Computed values

## NiRhPtSn (F-43m)
r2SCAN results
E_above_hull: 87 meV per atom
crystal binding energy relative to isolated atoms: 5.00 eV atom⁻¹
total density of states (TDOS) at E<sub>F</sub>: 0.80 per eV per atom
γ<sub>band</sub>: 7.56 mJ/(mol K²)
crystal density: 13.26 g/cm3
formation energy E<sub>f</sub> calculated with spin–orbit coupling (SOC): -0.230 eV atom⁻¹